Q: What does r2SCAN meta-GGA give for tetragonal ZnPd2Sc3 (P4/mmm, no. 123)?
A: The formation enthalpy is -0.77 eV per atom.